Computed values

* Ho5Mg3P5S2 (P3m1), element: Mg: r²SCAN, with a core hole mean Mg 2p3/2 core-level binding energy from core-hole calculations 51.25 eV, range of Mg 2p3/2 core-level binding energies across sites 1.21 eV